Calculated properties

## ZrNbGa4 (C2/m), (001) surface, sites: 2
the study of adsorption in the RPA (on RPBE's orbitals and structures) results
RPA energy of CO bound to a single surface atom minus that at its lowest-energy other site: -0.49 eV